First-principles data

Compound, Space group, Functional, Result
ordered Ba0.75Ca0.25O, Cmmm, rigid-ion Morse (force field), cell volume (16 atoms) 301.3 Å³
Mg3Zn5, Cmmm, DFT (r2SCAN), unit cell volume 265.0 Å³; number of formula units Z 2; volume per atom 16.56 Å³
C16H28N2NiO8, P-1, r²SCAN+rVV10, conventional cell volume 420.8 Å³; number of atoms in the cell 55
AgAlO3Zn, Cm, DFT (r2SCAN), volume of the unit cell 413.6 Å³; number of atoms in the cell 36